Computed values

| Formula | Symmetry | Case | Method | Average isomer shift relative to NpAl₂ [mm/s] |
|---|---|---|---|---|
| Np₂YO₆ | P1̄ | 237Np Mössbauer resonance | r2SCAN | -18 |